Calculated properties

r2SCAN run on Ir4Sc4Y5 (No. 87) finished: reflectance (450 nm) = 48 %, reflectance (550 nm) = 44 %, reflectance (633 nm) = 50 %, reflectance (650 nm) = 51 %
r2SCAN run on Sn3Pd5Ba (No. 63) finished: reflectance (450 nm) = 50 %, reflectance (550 nm) = 57 %, reflectance (633 nm) = 59 %, reflectance (650 nm) = 59 %
r²SCAN+rVV10 run on ZnSr (No. 194) finished: reflectance (450 nm) = 61 %, reflectance (550 nm) = 68 %, reflectance (633 nm) = 72 %, reflectance (650 nm) = 72 %
r²SCAN+rVV10 run on NiNb2Se6 (No. 12) finished: reflectance (450 nm) = 34 %, reflectance (550 nm) = 38 %, reflectance (633 nm) = 39 %, reflectance (650 nm) = 40 %
r²SCAN+rVV10 run on NbSe2 (R-3m) finished: reflectance (450 nm) = 21 %, reflectance (550 nm) = 26 %, reflectance (633 nm) = 41 %, reflectance (650 nm) = 44 %
r2SCAN run on GaMoGe (No. 43) finished: reflectance (450 nm) = 42 %, reflectance (550 nm) = 50 %, reflectance (633 nm) = 50 %, reflectance (650 nm) = 51 %
r2SCAN run on PdRh2Ni (No. 123) finished: reflectance (450 nm) = 71 %, reflectance (550 nm) = 73 %, reflectance (633 nm) = 75 %, reflectance (650 nm) = 76 %
r²SCAN+rVV10 run on Ba4AsI2Cl (P2/m) finished: reflectance (450 nm) = 14 %, reflectance (550 nm) = 12 %, reflectance (633 nm) = 4 %, reflectance (650 nm) = 3 %
r2SCAN run on ScRh2P2 (I4/mmm) finished: reflectance (450 nm) = 45 %, reflectance (550 nm) = 51 %, reflectance (633 nm) = 53 %, reflectance (650 nm) = 54 %
r2SCAN run on LaRh2Pt (R-3m) finished: reflectance (450 nm) = 57 %, reflectance (550 nm) = 60 %, reflectance (633 nm) = 63 %, reflectance (650 nm) = 64 %
r2SCAN run on Re4V5 (No. 139) finished: reflectance (450 nm) = 56 %, reflectance (550 nm) = 53 %, reflectance (633 nm) = 54 %, reflectance (650 nm) = 54 %
r2SCAN run on Al2Au7Mg (No. 139) finished: reflectance (450 nm) = 74 %, reflectance (550 nm) = 81 %, reflectance (633 nm) = 83 %, reflectance (650 nm) = 83 %
r2SCAN run on Al3Ga2Zn2 (No. 2) finished: reflectance (450 nm) = 84 %, reflectance (550 nm) = 83 %, reflectance (633 nm) = 83 %, reflectance (650 nm) = 82 %
r2SCAN run on IrCu3Zn (P21/m) finished: reflectance (450 nm) = 57 %, reflectance (550 nm) = 58 %, reflectance (633 nm) = 59 %, reflectance (650 nm) = 59 %
r2SCAN run on InTi2ScC (No. 123) finished: reflectance (450 nm) = 57 %, reflectance (550 nm) = 50 %, reflectance (633 nm) = 47 %, reflectance (650 nm) = 47 %
r²SCAN+rVV10 run on Sn4Rb3Br12 (No. 204) finished: reflectance (450 nm) = 23 %, reflectance (550 nm) = 21 %, reflectance (633 nm) = 15 %, reflectance (650 nm) = 14 %